r²SCAN predicts that Sc4PNS2 (P2/m) has an avg. Bader charge (Sc) of 1.70 e, an avg. Bader charge (P) of -1.87 e, an avg. Bader charge (N) of -1.99 e and an avg. Bader charge (S) of -1.47 e.
HSE06 gives RhPt5 (C2/m) (uniaxial strain ∥ [100]: +3.6%) a volume per atom of 14.9 Å3/atom.
r²SCAN gives Sc5MgIn2 (Amm2) a G-modulus of 35.3 GPa, a Young's modulus of 89.6 GPa, a lateral contraction ratio ν of 0.27, a ρ of 4.34 g/cm^3, an inverse volume compressibility of 64.4 GPa and an A_U of 0.38.
HSE06 predicts that the carbon-silicon pair (C_N–Si_N) in beta-silicon nitride (P63/m) has a metastable E(+/0) - E_VBM of 0.83 eV, a metastable E_CBM - E(+/0) of 4.95 eV, a metastable E(0/−) - E_VBM of 5.49 eV, a metastable E_CBM - E(0/−) of 0.28 eV, a metastable E(−/2−) - E_VBM of 3.62 eV and a metastable E_CBM - E(−/2−) of 2.15 eV.